DFT results

## MgHgBeS3 (P3m1)
DFT-PBEsol results
volume: 20.5 Å³ per atom

## Sr2MnPd3Ge4 (P-4m2)
DFT-r2SCAN results
volume: 19.9 Å³ per atom